Simulation summary

Crystal & Space group & Case & Functional & Result \\
\hline
AlGa$_{3}$As$_{3}$Sb & Cm, no. 8 & - & MACE-MPA-0 (machine-learned potential) & highest phonon frequency at q = 0 for the cell used in the calculation 318.9 cm^-1; alloy formation enthalpy from the Pm parent compounds Ga$_{4}$As$_{3}$Sb and Al$_{4}$As$_{3}$Sb -2.185 meV/atom \\
BiInSe$_{3}$ & P2$_{1}$/m, no. 11 & - & HSE06 & highest phonon frequency at q = 0 for the cell used in the calculation 201.5 cm^-1 \\
AgMnInS$_{3}$ & P1, no. 1 & +1% biaxial strain parallel to (001) & SevenNet-l3i5 (machine-learned potential) & highest phonon frequency at q = 0 for the cell used in the calculation 303.7 cm^-1; total energy per atom referenced to zero strain 1.150 meV/atom; avg. in-plane stress (+ = tension) 0.771 GPa \\
SiGeO4 & Pnc2 & - & r2SCAN & highest phonon frequency at q = 0 for the cell used in the calculation 877.8 cm^-1; alloy formation enthalpy from the Pbcn parent compounds GeO$_{2}$ and SiO$_{2}$ 20.41 meV/atom \\
TaNi$_{4}$Zn & F$\bar{4}$3m, no. 216 & - & PBEsol & highest phonon frequency at q = 0 for the cell used in the calculation 436.9 cm^-1; ν$_{VRH}$ 0.308; longitudinal acoustic velocity (polycrystalline average) 5.625 km s⁻¹; transverse wave speed c$_{T}$ in a polycrystalline solid 2.960 km s⁻¹; Debye temperature Θ$_{D}$ from the average sound velocity 431.6 K \\